{"formula": "CuIn2MnTe4", "sg": "I-42m", "xc": "r2SCAN+rVV10", "resistivity times mean free path along worst axis [×10⁻¹⁶ Ω m²]": 46.6, "spin polarisation of current [%]": -22}
{"formula": "Al16Pt3Sc4", "sg": "P4/mmm", "xc": "DFT (r2SCAN)", "resistivity times mean free path along worst axis [×10⁻¹⁶ Ω m²]": 58.2}
{"formula": "Ba2Sr3Zn2", "sg": "Cmmm", "xc": "DFT (r2SCAN)", "resistivity times mean free path along worst axis [×10⁻¹⁶ Ω m²]": 41.4}
{"formula": "ordered Mg0.5Zn1.5IrGe", "sg": "P3m1", "xc": "DFT (r2SCAN)", "resistivity times mean free path along worst axis [×10⁻¹⁶ Ω m²]": 193}
{"formula": "Al2GaGe2PtSc3", "sg": "Amm2", "xc": "DFT (r2SCAN)", "resistivity times mean free path along worst axis [×10⁻¹⁶ Ω m²]": 25.7}
{"formula": "AlB2-type ScB2", "sg": "P6/mmm", "xc": "DFT (r2SCAN)", "resistivity times mean free path along worst axis [×10⁻¹⁶ Ω m²]": 12.1}
{"formula": "Ga6Mg5", "sg": "P63/mcm", "xc": "DFT (r2SCAN)", "resistivity times mean free path along worst axis [×10⁻¹⁶ Ω m²]": 23.0}
{"formula": "Sr2RhIr3Sb4", "sg": "P-4m2", "xc": "DFT (r2SCAN)", "resistivity times mean free path along worst axis [×10⁻¹⁶ Ω m²]": 121, "spin polarisation of current [%]": 7}
{"formula": "Hf2Se3", "sg": "C2/c", "xc": "DFT (r2SCAN)", "resistivity times mean free path along worst axis [×10⁻¹⁶ Ω m²]": 45.2}
{"formula": "Sr2Ca2Pd15", "sg": "R-3m", "xc": "DFT (r2SCAN)", "resistivity times mean free path along worst axis [×10⁻¹⁶ Ω m²]": 19.3}
{"formula": "As3La2Y", "sg": "I4/mmm", "xc": "r2SCAN+rVV10", "resistivity times mean free path along worst axis [×10⁻¹⁶ Ω m²]": 355}
{"formula": "AlRh2Ti6", "sg": "C2/m", "xc": "DFT (r2SCAN)", "resistivity times mean free path along worst axis [×10⁻¹⁶ Ω m²]": 23.3, "spin polarisation of current [%]": -3}
{"formula": "AlBaBi2", "sg": "P4/nmm", "xc": "r2SCAN+rVV10", "resistivity times mean free path along worst axis [×10⁻¹⁶ Ω m²]": 66.4}
{"formula": "Al7Nb6", "sg": "R-3m", "xc": "DFT (r2SCAN)", "resistivity times mean free path along worst axis [×10⁻¹⁶ Ω m²]": 16.2}
{"formula": "Ge3NiSc2", "sg": "Cm", "xc": "DFT (r2SCAN)", "resistivity times mean free path along worst axis [×10⁻¹⁶ Ω m²]": 21.0}
{"formula": "CaCoSi2", "sg": "P21/m", "xc": "DFT (r2SCAN)", "resistivity times mean free path along worst axis [×10⁻¹⁶ Ω m²]": 33.7}